First-principles data

r2SCAN predicts that CaSc2Zn3 (P4/mmm) has a convex hull distance ΔE_hull of 14 meV/atom, a cohesive energy E_c of 2.77 eV/atom, a N(E_F) of 0.64 per eV per atom, a bare Sommerfeld coefficient of 9.00 mJ/(mol K²) and a ρ of 4.48 g/cm³. r2SCAN predicts that Mg2IrSb (P63/mmc) has a convex hull distance ΔE_hull of 9 meV/atom, a cohesive energy E_c of 3.73 eV/atom, a N(E_F) of 0.22 per eV per atom, a bare Sommerfeld coefficient of 2.04 mJ/(mol K²), a ρ of 7.92 g/cm³ and a DFT+SOC formation energy of -0.445 eV/atom.